| Crystal | Symmetry | Functional | Result |
|---|---|---|---|
| Th3Os4Si4 | I-43m | r²SCAN | unit cell volume 423.7 Å³; number of atoms in the cell 22; volume per atom 19.26 Å³ |
| TiPt4 | I4/m | EAM (force field) | volume of the conventional unit cell (Z = 2) 153.8 Å³ |
| O-form phosphorus pentoxide | - | r²SCAN | cell volume V 709.0 Å³; number of atoms in the cell 56; volume per atom 12.66 Å³ |
| strontium yttrium tantalate (Sr2YTaO6) | Fm-3m | r2SCANh | unit cell volume (Z = 4) 577.6 Å³ |
| Li2H4O2BrCl | P2_1/m | PBE+D3 | unit-cell volume (20 atoms) 233.5 Å³ |
| Ga3Nb12BO36 | Cm | r2SCANh | volume of the conventional unit cell (Z = 2) 1225 Å³ |
| Ga2AlP3 | I-4m2 | PBE | unit cell volume (Z = 2) 254.2 Å³ |
| In2GaB3N6 | Cm | PBEsol | unit cell volume 228.1 Å³; number of atoms in the cell 24; volume per atom 9.506 Å³ |